Simulation summary

[r²SCAN+rVV10] C14H22Cu3O16S2 [P-1, No. 2]: field gradient Vzz (S) = -1.72 ×10²¹ V/m², field gradient's asymmetry (S) = 0.80, quadrupole coupling size (S) = 2.89 MHz, highest NQR line (S) = 1.59 MHz
[DFT (r2SCAN)] Mo3RuB3 [Cmcm, No. 63]: field gradient Vzz (Ru) = 5.36 ×10²¹ V/m², field gradient's asymmetry (Ru) = 0.52, quadrupole coupling size (Ru) = 59.7 MHz, highest NQR line (Ru) = 17.1 MHz